First-principles data

- a-C:H (79 at.% C and 21 at.% H, ρ = 1.990 g/cm³): r2SCAN+rVV10 (remark: a learned potential made the glass) Young's modulus 180 GPa, mean coordination 3.17, mean bond length 1.439 Å, formation energy 0.363 eV/atom, pressure 3.1 GPa
- a-SiCN:H (41 at.% Si, 5 at.% C, 25 at.% N and 29 at.% H, ρ = 1.886 g/cm³): r2SCAN+rVV10 (remark: a learned potential made the glass) Young's modulus 70.937 GPa, mean bond length 1.918 Å, formation energy -0.397 eV/atom, pressure -1.829 GPa
- a-SiB₇.₅N₁.₅ (ρ = 2.677 g/cm³): r2SCAN+rVV10 (remark: a learned potential made the glass) Young's modulus 352 GPa, mean coordination 5.12, mean bond length 1.773 Å, formation energy -0.0383 eV/atom, pressure 3.4 GPa
- amorphous C59Si26N15 at 3.018 g/cm³: r2SCAN+rVV10 (remark: a learned potential made the glass) Young's modulus 351 GPa, mean coordination 3.59, mean bond length 1.691 Å, formation energy 0.136 eV/atom, pressure 4.8 GPa